Computed values

Q: What does SCAN+rVV10 give for orthorhombic CoSnPb (No. 46)?
A: The unit cell volume (Z = 4) is 227.2 Å³.

Q: What does MS1 give for monoclinic FrRbK2BrCl3 (No. 6)?
A: The conventional cell volume (8 atoms) is 306.0 Å³.

Task: estimate the HSE12 result for half-Heusler MgPtSb (F-43m).
Answer: conventional cell volume (Z = 4) 246.4 Å³ and volume per atom 20.53 Å³

Task: estimate the SevenNet-0 (machine-learned potential) result for Co2N (Pbcn).
Answer: conventional cell volume (12 atoms) 110.4 Å³

Task: estimate the PET-MAD-S 1.6+D3(BJ) (machine-learned potential) result for SrPtTe (Cmcm).
Answer: conventional cell volume 313.2 Å³ and number of formula units Z 4

Task: estimate the r²SCAN+rVV10 result for monoclinic Mn2PdBi2 (No. 8).
Answer: unit cell volume (Z = 16) 1809 Å³

Q: What does GGA-PBE give for Heusler TiCo2Mn (Fm-3m)?
A: The cell volume is 199.1 Å³ and the number of formula units Z is 4.

Task: estimate the r²SCAN+D3(BJ)-ATM result for hexagonal LuThAl6 (No. 187).
Answer: unit cell volume (8 atoms) 158.1 Å³